Simulation summary

r2SCAN shifted to the HSE06 gap run on Ag3CrO4Cl in #129 finished: static index of refraction (electronic only) = 2.35, high-frequency dielectric constant = 5.50, refractive index at a wavelength of 589 nm = 2.58, static electronic birefringence = 0.007, birefringence (λ = 589 nm) = 0.048, photon energy at which the direct absorption coefficient reaches 1 μm⁻¹ = 2.81 eV